First-principles data

* Y5Pt2Bi in I4/mcm: DFT (r2SCAN) unscreened intraband plasma energy 1.94 eV, minimum principal-axis bare plasma energy ħω_p,min 1.89 eV, position of the lowest plasmon resonance 12.77 eV, LSPR quality factor −ε′/ε″ (λ = 633 nm) 0.14, fraction of incident sunlight absorbed by an opaque specimen 48 %, visible light transmittance of a 10 nm film 41 %
* BaCaPt8B2 in P6/mmm: DFT (r2SCAN) unscreened intraband plasma energy 3.81 eV, minimum principal-axis bare plasma energy ħω_p,min 2.99 eV, position of the lowest plasmon resonance 15.94 eV, LSPR quality factor −ε′/ε″ (λ = 633 nm) 0.08, fraction of incident sunlight absorbed by an opaque specimen 42 %, visible light transmittance of a 10 nm film 24 %
* RhCa3 in Pnma: DFT (r2SCAN) unscreened intraband plasma energy 2.62 eV, minimum principal-axis bare plasma energy ħω_p,min 2.32 eV, position of the lowest plasmon resonance 8.53 eV, LSPR quality factor −ε′/ε″ (λ = 633 nm) 0.36, fraction of incident sunlight absorbed by an opaque specimen 42 %, visible light transmittance of a 10 nm film 40 %
* Mn4CrV5 in P4/mmm: DFT (r2SCAN) unscreened intraband plasma energy 3.89 eV, minimum principal-axis bare plasma energy ħω_p,min 3.29 eV, position of the lowest plasmon resonance 12.91 eV, fraction of incident sunlight absorbed by an opaque specimen 45 %, visible light transmittance of a 10 nm film 22 %, hyperbolic spectral bandwidth Δ(ħω) 0.00 eV